With r2SCAN, we obtain for amorphous Ni50W24Ta14B12 (remark: a learned potential made the glass) a vibrational entropy S_vib at 300 K of 3.72 k_B per atom and a vibrational zero-point energy of 39.2 meV per atom.

With r2SCAN+rVV10, we obtain for a-Te0.79Ge0.21 (remark: a learned potential made the glass) a vibrational entropy S_vib at 300 K of 5.88 k_B per atom and a vibrational zero-point energy of 19.0 meV per atom.

With r2SCAN+rVV10, we obtain for a-Se0.5Sb0.35Ag0.15 (remark: a learned potential made the glass) a vibrational entropy S_vib at 300 K of 5.60 k_B per atom and a vibrational zero-point energy of 20.4 meV per atom.

With r2SCAN+rVV10, we obtain for amorphous As50Ga17Te33 (remark: a learned potential made the glass) a vibrational entropy S_vib at 300 K of 5.02 k_B per atom and a vibrational zero-point energy of 24.9 meV per atom.

Calculations on a-Si0.35Al0.31B0.2P0.14O1.81 with r2SCAN+rVV10 (remark: a learned potential made the glass) yield a vibrational entropy S_vib at 300 K of 1.70 k_B per atom and a vibrational zero-point energy of 106 meV per atom.

Calculations on amorphous Hf53Zr47 oxynitride with 13% N with r2SCAN+rVV10 (remark: a learned potential made the glass) yield a vibrational entropy S_vib at 300 K of 2.37 k_B per atom and a vibrational zero-point energy of 67.8 meV per atom.

Calculations on a-Sb0.53Te0.47 with r2SCAN+rVV10 (remark: a learned potential made the glass) yield a vibrational entropy S_vib at 300 K of 6.05 k_B per atom and a vibrational zero-point energy of 17.0 meV per atom.

Calculations on a-Ti0.62Zr0.38O2 with r2SCAN+rVV10 (remark: a learned potential made the glass) yield a vibrational entropy S_vib at 300 K of 2.10 k_B per atom and a vibrational zero-point energy of 72.6 meV per atom.

Calculations on a-Ti0.84Pb0.08W0.08O2 with r2SCAN+rVV10 (remark: a learned potential made the glass) yield a vibrational entropy S_vib at 300 K of 2.23 k_B per atom and a vibrational zero-point energy of 72.9 meV per atom.

Calculations on Ni0.57W0.43 metallic glass with r2SCAN (remark: a learned potential made the glass; some cells are partly ordered) yield a vibrational entropy S_vib at 300 K of 3.99 k_B per atom and a vibrational zero-point energy of 32.4 meV per atom.

Calculations on a-Al0.35Hf0.35Zr0.3O1.82 with r2SCAN+rVV10 (remark: a learned potential made the glass) yield a vibrational entropy S_vib at 300 K of 2.10 k_B per atom and a vibrational zero-point energy of 75.1 meV per atom.

With r2SCAN+rVV10, we obtain for a-Al0.75Mg0.19La0.06O1.41 (remark: a learned potential made the glass) a vibrational entropy S_vib at 300 K of 1.73 k_B per atom and a vibrational zero-point energy of 85.9 meV per atom.

With r2SCAN, we obtain for Co0.71P0.18Mo0.06B0.05 metallic glass (remark: a learned potential made the glass) a vibrational entropy S_vib at 300 K of 3.31 k_B per atom and a vibrational zero-point energy of 42.7 meV per atom.

With r2SCAN+rVV10, we obtain for amorphous Al50Si30Y20 oxide (remark: a learned potential made the glass) a vibrational entropy S_vib at 300 K of 1.83 k_B per atom and a vibrational zero-point energy of 89.8 meV per atom.

With r2SCAN+rVV10, we obtain for amorphous Ti73Pb27 oxide (remark: a learned potential made the glass) a vibrational entropy S_vib at 300 K of 2.54 k_B per atom and a vibrational zero-point energy of 67.3 meV per atom.

With r2SCAN+rVV10, we obtain for amorphous C45N23Si17H15 at 3.127 g/cm³ (remark: a learned potential made the glass; the glass is under strong stress; the alloy has partly unmixed) a vibrational entropy S_vib at 300 K of 0.704 k_B per atom and a vibrational zero-point energy of 174 meV per atom.

With r2SCAN+rVV10, we obtain for a-Ta0.51Ti0.28Al0.16Nb0.05O2.2 (remark: a learned potential made the glass) a vibrational entropy S_vib at 300 K of 2.23 k_B per atom and a vibrational zero-point energy of 75.3 meV per atom.

Calculations on amorphous Fe71Ta17B12 with r2SCAN (remark: a learned potential made the glass) yield a vibrational entropy S_vib at 300 K of 3.45 k_B per atom and a vibrational zero-point energy of 41.9 meV per atom.

Calculations on Ni0.61Ta0.29Si0.1 metallic glass with r2SCAN (remark: a learned potential made the glass) yield a vibrational entropy S_vib at 300 K of 3.84 k_B per atom and a vibrational zero-point energy of 34.8 meV per atom.

With r2SCAN+rVV10, we obtain for amorphous Al40Si40Ca20 oxynitride with 28% N (remark: a learned potential made the glass) a vibrational entropy S_vib at 300 K of 1.71 k_B per atom and a vibrational zero-point energy of 93.2 meV per atom.

Calculations on amorphous W70Al30 with r2SCAN (remark: a learned potential made the glass; some cells are partly ordered) yield a vibrational entropy S_vib at 300 K of 3.98 k_B per atom and a vibrational zero-point energy of 34.3 meV per atom.

With r2SCAN+rVV10, we obtain for amorphous Al61Ba39 oxynitride with 17% N (remark: a learned potential made the glass) a vibrational entropy S_vib at 300 K of 2.45 k_B per atom and a vibrational zero-point energy of 73.2 meV per atom.

With r2SCAN+rVV10, we obtain for a-Si0.56B0.24Sr0.2O1.68 (remark: a learned potential made the glass) a vibrational entropy S_vib at 300 K of 1.92 k_B per atom and a vibrational zero-point energy of 102 meV per atom.

Calculations on a-Se0.52As0.31Te0.17 with r2SCAN+rVV10 (remark: a learned potential made the glass) yield a vibrational entropy S_vib at 300 K of 5.29 k_B per atom and a vibrational zero-point energy of 24.0 meV per atom.